DFT results

rhombohedral V₂Ru₃Ir₃ in R3̄m
functional: HSE
unit cell volume (hexagonal axes): 321.4 Å³
number of formula units Z: 3

MgCdPb2P4 in I-4
functional: SevenNet-l3i5 (machine-learned potential)
unit cell volume: 448.4 Å³
number of formula units Z: 2

anatase-type ZrO₂
functional: r²SCAN
cell volume V (12 atoms): 172.3 Å³
volume per atom: 14.36 Å³

tetragonal CaCu₂Si₂ in I4/mmm
functional: GGA-PBE
unit cell volume (Z = 2): 163.4 Å³